DFT results

When P-3m1 AgScSe2(10-10) on P63/mmc MoSe2(0001) is calculated with r2SCAN+rVV10, the ideal work of separation is 0.256 J m⁻², the minimum distance across the interface d_min is 3.40 Å and the interfacial dipole shift is 0.0354 eV.
When AsBa₄BrSe₂ [P2/m] is calculated with PET-MAD-S 1.6+D3(BJ) (machine-learned potential), the lowest Γ-point phonon frequency excluding acoustic modes (imaginary reported as negative) is 47.74 cm-1.
We ran HSE06 hybrid DFT on O3-nickel(IV) oxide and found that its calculated E_gap is 2.70 eV.
When ordered ZnTe₀.₅Se₀.₅ [P3m1] is calculated with r2SCAN+rVV10, the hull distance is 36 meV/atom, the atomisation energy per atom is 2.79 eV per atom, the density ρ is 5.54 g/cm3 and the formation energy with SOC is -0.640 eV per atom.